crystal; space group; theory; result
C12H12Br2HgN2; P-1; r²SCAN+rVV10; unit-cell volume (58 atoms) 656.6 Å³
AlRhSr; P-62m; r²SCAN; "unit-cell volume 188.0 Å³; number of formula units Z 3; volume per atom 20.89 Å³"
Mo2O5; P21/c; r²SCAN+rVV10; "unit-cell volume 324.0 Å³; number of atoms in the cell 28; volume per atom 11.57 Å³"
RuLaC; P4/nmm; GGA-PBEsol; "unit-cell volume (6 atoms) 112.9 Å³; volume per atom 18.81 Å³"
Ni2PbO4; Fd-3m; SevenNet-0 (machine-learned potential); "unit-cell volume 693.2 Å³; number of atoms in the cell 56"
RhNaS2; R-3m; GGA-PBEsol; unit-cell volume (hexagonal axes, 12 atoms) 208.1 Å³
VHfSe4; P2_1/c; GGA-PBEsol; "unit-cell volume 255.8 Å³; number of formula units Z 2"
Ru2Co3Ni2; Cm; GGA-PBEsol; "unit-cell volume (14 atoms) 156.6 Å³; volume per atom 11.19 Å³"
TaHfC2; P4/mmm; LDA; "unit-cell volume 45.26 Å³; number of atoms in the cell 4"
Zn(HCO2)2; Imm2; r²SCAN; unit-cell volume (Z = 2) 189.4 Å³
Co2HoSi2; I4/mmm; r²SCAN; "unit-cell volume 142.5 Å³; number of formula units Z 2"
PtPdRhZr; Pmmm; HSE06; "unit-cell volume 62.46 Å³; number of formula units Z 1"
Mn2Fe3Al4; P-3m1; r²SCAN; "unit-cell volume 117.7 Å³; number of atoms in the cell 9; volume per atom 13.08 Å³"
InAgMg6; P4/mmm; MACE-MPA-0 (machine-learned potential); "unit-cell volume 171.9 Å³; number of atoms in the cell 8"
Ca2OF2; Cmmm; r²SCAN; "unit-cell volume (Z = 2) 143.6 Å³; volume per atom 14.36 Å³"
LaCoAl; P21/c; r²SCAN; "unit-cell volume 252.7 Å³; number of formula units Z 4"
TiVRh2; P4/mmm; SG4; "unit-cell volume 55.35 Å³; number of atoms in the cell 4; volume per atom 13.84 Å³"
FeF2; I4/mmm; GGA-PBEsol; "unit-cell volume 63.34 Å³; number of atoms in the cell 6"
Al2PtSr; R-3m; HISS; unit-cell volume (hexagonal axes, Z = 3) 275.4 Å³
ZnBe2Te3; Cc; r²SCAN+rVV10; "unit-cell volume 580.3 Å³; number of atoms in the cell 24"
YAlO3; R-3c; GGA-PBE; unit-cell volume (hexagonal axes, Z = 6) 312.0 Å³
CuAsS; Pmn2_1; GGA-PBEsol; unit-cell volume (6 atoms) 100.2 Å³
BeCd3Te2Se2; Cmm2; GGA-PBEsol; "unit-cell volume 443.0 Å³; number of atoms in the cell 16; volume per atom 27.68 Å³"
FeAgSiO4; Pnma; PBE+U; unit-cell volume (Z = 4) 332.4 Å³